[MACE-MPA-0 (machine-learned potential)] Cs2AgCl7 [I4/mmm]: volume of the unit cell = 682.2 Å³, number of atoms in the cell = 20, volume per atom = 34.11 Å³
[rVV10] BiNbO4 [Cmc2_1]: volume of the unit cell = 339.8 Å³, number of atoms in the cell = 24
[r²SCAN] ScHfCr4 [F222]: volume of the unit cell (Z = 4) = 411.8 Å³
[r2SCAN+SOC] GeHgSTe [P4/mmm]: volume of the unit cell (Z = 1) = 97.59 Å³, volume per atom = 24.40 Å³
[GGA-PBEsol] BeMgCd2Te4 [P-42m]: volume of the unit cell (Z = 1) = 244.1 Å³
[r²SCAN] Ba2Ag2ZnO2Se2 [I4/mmm]: volume of the unit cell = 362.0 Å³, number of formula units Z = 2, volume per atom = 20.11 Å³
[HSE] NaAgZnSiTe4 [I-4]: volume of the unit cell (16 atoms) = 506.7 Å³
[SevenNet-l3i5 (machine-learned potential)] TiTaO4 [Pmn2_1]: volume of the unit cell = 138.6 Å³, number of atoms in the cell = 12, volume per atom = 11.55 Å³
[PBE0] spinel Ni3S4: volume of the unit cell = 888.7 Å³, number of formula units Z = 8
[rMS-RPBEl] LiPd2In [Fm-3m]: volume of the unit cell (Z = 4) = 249.5 Å³, volume per atom = 15.59 Å³
[revTPSS] HoAu2 [I4/mmm]: volume of the unit cell = 119.6 Å³, number of atoms in the cell = 6
[MACE-MPA-0 (machine-learned potential)] In7P3As3Sb [Imm2]: volume of the unit cell = 816.1 Å³, number of formula units Z = 2
[r²SCAN] SrAcCuO4 [Cmcm]: volume of the unit cell (28 atoms) = 383.9 Å³
[r2SCAN+rVV10] YSnI [Pmmn]: volume of the unit cell = 227.2 Å³, number of atoms in the cell = 6, volume per atom = 37.86 Å³
[r²SCAN] Ag2Hg2AsI2Br [P-4m2]: volume of the unit cell (Z = 1) = 269.3 Å³
[r²SCAN] LaTaO4 [C2/c]: volume of the unit cell = 331.7 Å³, number of formula units Z = 4
[PET-OMat-S (machine-learned potential)] VOTe [Cmmm]: volume of the unit cell (12 atoms) = 219.0 Å³
[vdW-DF-C09] ordered InSe0.75S0.25 [P3m1]: volume of the unit cell = 227.9 Å³, number of atoms in the cell = 8
[r2SCAN+rVV10] MgCdS2 [R3m]: volume of the unit cell (hexagonal axes) = 284.9 Å³, number of formula units Z = 3, volume per atom = 23.74 Å³
[optB86b-vdW] body-centered cubic Mo: volume of the unit cell = 31.14 Å³, number of atoms in the cell = 2
[PET-OMat-S (machine-learned potential)] Hf4MnCu [P4/mmm]: volume of the unit cell = 109.7 Å³, number of formula units Z = 1
[HSE] Fe3Rh4Si [I4/mmm]: volume of the unit cell (Z = 2) = 209.9 Å³, volume per atom = 13.12 Å³
[PET-MAD-S 1.6 (machine-learned potential)] ordered GaSb0.75As0.25 [P3m1]: volume of the unit cell = 219.2 Å³, number of atoms in the cell = 8
[MACE-MPA-0 (machine-learned potential)] RuNi3Si2 [P4mm]: volume of the unit cell = 70.77 Å³, number of formula units Z = 1